First-principles data

InBNAs [R3m] / PBEsol / unit cell volume (hexagonal axes) 177.8 Å³ / number of formula units Z 3
LiBaFeSe3 [C2/m] / HSE06 / conventional cell volume 629.3 Å³ / number of formula units Z 4
MgAuZn2 [F-43m] / r2SCAN / cell volume 254.9 Å³ / number of atoms in the cell 16
TaRh2B2 [P31] / r2SCAN / conventional cell volume 168.8 Å³ / number of atoms in the cell 15
K2PtBr6 [P4/mnc] / PBEsol / unit cell volume (Z = 2) 533.3 Å³
C14H18Br2HgN2 [P-1] / r2SCAN+rVV10 / volume of the conventional unit cell (Z = 2) 797.0 Å³
LaTe3 [Cmcm] / AM05 / cell volume V (Z = 4) 523.8 Å³ / volume per atom 32.74 Å³
Ta6FeGa [Pm-3] / r2SCAN / unit-cell volume (8 atoms) 134.4 Å³
LaZnSi [P-6m2] / r2SCAN / conventional cell volume (3 atoms) 67.86 Å³ / volume per atom 22.62 Å³
GaAlNAs [P222_1] / PBEsol / cell volume (8 atoms) 127.9 Å³
AgRhS2 [R3m] / HSE06 / cell volume V (hexagonal axes) 217.8 Å³ / number of formula units Z 3 / volume per atom 18.15 Å³
WMn [Cmmm] / PBEsol / unit-cell volume (4 atoms) 53.76 Å³ / volume per atom 13.44 Å³
rock-salt CdS [Fm-3m] / PBEsol / volume of the conventional unit cell 156.7 Å³ / number of formula units Z 4 / volume per atom 19.58 Å³
VW7 [P4/mmm] / r2SCAN / volume of the unit cell (Z = 1) 124.6 Å³
Ta [Im-3m] / WC / unit-cell volume 35.52 Å³ / number of atoms in the cell 2
Sc2InYN4 [P4mm] / PBEsol / unit cell volume 99.24 Å³ / number of atoms in the cell 8
Y2Pd4Ga3 [Cmce] / r2SCAN / unit-cell volume (Z = 4) 641.2 Å³
TbFeC2 [Amm2] / r2SCAN / unit cell volume (Z = 2) 100.2 Å³
IrNi3GeSi3 [Pm] / PBEsol / unit cell volume 102.7 Å³ / number of atoms in the cell 8
SrZn4Ge3 [P4/mmm] / MS-PBEl / volume of the conventional unit cell (Z = 1) 155.2 Å³ / volume per atom 19.41 Å³
Hg3Sn [C2/m] / PET-OMAD-S (machine-learned potential) / volume of the unit cell (8 atoms) 197.6 Å³
HfTaIr4Zn2 [P4/mmm] / r2SCAN / volume of the unit cell (8 atoms) 121.3 Å³ / volume per atom 15.17 Å³
Na4Ag2I5Cl [C2/m] / HSE06 / unit cell volume (24 atoms) 750.0 Å³
Sc2HfInC [P4/mmm] / HISS+SOC / volume of the unit cell (Z = 1) 91.51 Å³
Na2Zn [I4/mcm] / MACE-MPA-0 (machine-learned potential) (remark: doubtful: it relaxed to a cell whose proportions differ from the given one's by over 8%) / cell volume 326.0 Å³ / number of atoms in the cell 12
LiY2SbO6 [P2_1/c] / PBE / unit cell volume (20 atoms) 246.0 Å³
La4NiIn [P2_1/m] / r2SCAN / unit cell volume (Z = 2) 366.7 Å³ / volume per atom 30.56 Å³
CeCo9Ge4 [I4/mcm] / r2SCAN / unit cell volume 739.8 Å³ / number of formula units Z 4 / volume per atom 13.21 Å³
ordered InAs0.75P0.25 [P-43m] / LDA / volume of the conventional unit cell (8 atoms) 215.7 Å³
LaCuAl3 [I4mm] / BLYP / unit cell volume (Z = 2) 209.0 Å³
Ba2MgMoO6 [Fm-3m] / r2SCAN / unit-cell volume 531.2 Å³ / number of formula units Z 4 / volume per atom 13.28 Å³
BaSrTe2 [P4/mmm] / MS-B86bl / conventional cell volume 168.6 Å³ / number of formula units Z 1